Computed values

When BaSrNH (P63mc) is calculated with r2SCAN meta-GGA, the electron band mass is 3.15 mₑ.